Crystal & Symmetry & Method & Monolayer thickness between outermost atomic centers [Å] & Interlayer d-spacing of the bulk [Å] & Shortest interlayer contact [Å] \\
\hline
C4H3Cl4O4Rb & P-1, triclinic & r²SCAN+rVV10 & 9.45 & 10.93 & 2.85 \\